formula  space group  method  vibrational entropy (50 K) [J/(mol K)]  vibrational entropy (100 K) [J/(mol K)]  vibrational entropy (200 K) [J/(mol K)]  vibrational entropy (298 K) [J/(mol K)]  vibrational entropy (600 K) [J/(mol K)]  vibrational entropy (1000 K) [J/(mol K)]
Ca4P2Te  No. 227  r2SCAN+rVV10  28.7  81.2  172.2  234.5  352.1  440.3
AlIrBr6  C2  r2SCAN+rVV10  40.8  110.4  219.2  292.0  427.2  528.0
Ca3Sc2Ge3O12  Ia-3d  r2SCAN  12  68  216  350  646  886
sodium tetrathiostannate (Na4SnS4)  No. 114  r2SCAN  31.5  99.9  216.0  297.0  447.3  560.7